{"formula": "zirconium(IV) bromide (ZrBr₄)", "sg": "I4/mmm", "xc": "derived from perturbation theory for the dielectric response (r2SCAN)", "greatest of the three principal refractive indices": 2.19, "largest principal value of Z*(Zr) [e]": 6.48}
{"formula": "alpha-zirconium nitride iodide", "sg": "Pmmn", "xc": "derived from perturbation theory for the dielectric response (r2SCAN)", "greatest of the three principal refractive indices": 2.69, "largest principal value of Z*(Zr) [e]": 6.43}